Calculated properties

Task: estimate the PET-OMAD-S (machine-learned potential) result for TaV3Cu2 in P1.
Answer: energy per atom referenced to the Amm2 atomic arrangement 20.54 meV atom⁻¹